Calculated properties

Calculations on MgCo3P8O24 (C2) with r2SCAN+U yield a Co 3d electron count per atom (filled states) of 7.2, a barycentre of the filled part of the Co 3d band referenced to the valence band edge E_v of -2.15 eV, a P 3p electron count per atom (filled states) of 1.1, a barycentre of the filled part of the P 3p band referenced to the valence band edge E_v of -6.57 eV, an O 2p electron count per atom (filled states) of 5.0 and a barycentre of the filled part of the O 2p band referenced to the valence band edge E_v of -3.93 eV.

Calculations on Na2NpSnS4 (P2/m) with DFT (r2SCAN) yield a nearest-neighbour Np–S distance of 2.66 Å, a nearest-neighbour Sn–S distance of 2.86 Å and a nearest-neighbour Na–S distance of 2.89 Å.